Computed values

Q: What does r2SCAN+U give for antipovite (Cu5O10P2)?
A: The magnetization M is 0.00 μB per atom.

Q: What does r2SCAN with spin–orbit coupling give for KNaTe (Pnma)?
A: The spin splitting ΔEVB is 0.00 meV, the VB spin-splitting coefficient α is 0.00 eV Å, the spin-orbit-induced spin splitting in the conduction band is 0.00 meV and the conduction-band spin-splitting coefficient α is 0.00 eV Å.

Task: estimate the B3LYP result for BiSbSeTe2 (C2).
Answer: theoretical band gap 0.90 eV

Task: estimate the HSE result for Br2HfI4Rb2 (I4/mmm).
Answer: theoretical band gap 3.06 eV

Q: What does r²SCAN give for Ga4LaPd3 (P4/mmm)?
A: The unscreened intraband plasma energy is 5.73 eV, the minimum unscreened plasma energy over polarizations is 3.92 eV, the energy of the lowest plasmon mode is 13.22 eV, the plasmonic quality factor −ε1/ε2 at 633 nm is 0.91, the solar absorptance at zero transmittance is 31 % and the daylight transmittance of a 10 nm film is 33 %.

Q: What does r2SCAN+rVV10 give for C12H16BN6NaS3 (P-1)?
A: The m*h,b is 1.3 m_e.

Task: estimate the r²SCAN result for Hf3CuGa3 (C2/m).
Answer: volume 17.4 A^3/atom

Q: What does r2SCAN+rVV10 give for PrS6TbYb2 (P2_1/m) (600 K)?
A: The κL along a is 1.7 W/mK, the b-direction phonon thermal conductivity kph is 2.8 W/mK and the lattice thermal conductivity along the c axis is 2.0 W/mK.

Q: What does r2SCAN-L give for CuLuO3 (Pbcm) (+0.75% shear deformation between [010] and [001])?
A: The theoretical band gap is 0.84 eV.

Q: What does r²SCAN give for Ga6V6Zr (Immm)?
A: The C11 is 201 GPa, the C12 is 68.4 GPa, the C13 is 54.1 GPa, the C22 is 213 GPa, the C23 is 50.2 GPa and the C33 is 276 GPa.

Q: What does r²SCAN give for CuHf2In (P4/mmm)?
A: The real part of the dielectric function at 633 nm is -3.8 and the imaginary part of the dielectric function at 633 nm is 16.

Task: estimate the r²SCAN result for As2RuSrV (I-4m2).
Answer: Sr-4d N(EF) per eV per Sr atom 0.090, V-3d N(EF) per eV per V atom 0.72, Ru-4d N(EF) per eV per Ru atom 0.61, As-4s N(EF) per eV per As atom 0.013 and As-4p N(EF) per eV per As atom 0.12

Q: What does dielectric-dependent PBE0 give for amorphous Al0.5Ti0.5O1.5N0.17 on monolayer MoS2 (remark: a learned potential made the glass; this method failed its lab check)?
A: The theoretical energy gap of the insulator is 4.871 eV.

Task: estimate the r2SCAN+rVV10 with HSE06 band edges result for BaPdS2(110) with an YAg(110) overlayer (remark: this method failed a lab check: a barrier's change between two metals on one substrate).
Answer: ΦBn -0.09 eV and ΦBp 1.30 eV

Q: What does r2SCAN+rVV10 give for Rb2Np2PuTe6 (C2/m)?
A: The site-resolved magnetic moment (Np) is 3.63 Bohr magnetons and the site-resolved magnetic moment (Pu) is 4.90 Bohr magnetons.

Q: What does r²SCAN give for Np4O12Sr (C2/m)?
A: The magnetization M is 0.24 μB per atom.

Task: estimate the r²SCAN result for F11Hf2Y (Ibam).
Answer: hole eff. mass (a direction) 7.3 m_e, m*h,b 9.3 m_e and hole eff. mass (c direction) 11 m_e

Q: What does HSE06 with spin–orbit coupling give for positive charge carriers (holes) in Hg2Se3Zn (Cc)?
A: The maximum S²σ/τ at room temperature for abs(S) ≥ 100 μV/K is 5.8 ×10¹⁰ W/(m K² s) and the maximum S²σ/τ at 600 K for abs(S) ≥ 100 μV/K is 22 ×10¹⁰ W/(m K² s).

Q: What does r²SCAN give for CdLu on amorphous ZrO2 (remark: a learned potential made the glass; this method failed a lab check: effective work function on HfO₂)?
A: The EWF is 3.570 eV.

Q: What does r²SCAN give for Pd3PtAu12 (P4/mmm)?
A: The DOS at EF is 0.35 per eV per atom.

Task: estimate the DFT-LDA result for AsBaO6Sb (P312) (external pressure of 16 GPa).
Answer: lowest ω_opt(Γ) (< 0 if imaginary) 90.79 1/cm

Task: estimate the r²SCAN result for BaK2O6Pu (P2_1/c).
Answer: absolute value of eQV_zz/h at the barium nucleus 23.5 MHz and highest-frequency Ba NQR line 12.7 MHz

Task: estimate the r²SCAN result for In6O12Re (R-3).
Answer: ΔEf -1.79 eV atom⁻¹

Task: estimate the r²SCAN result for PtSbSi (Pbca).
Answer: C44 73.1 GPa, C55 70.0 GPa and C66 87.1 GPa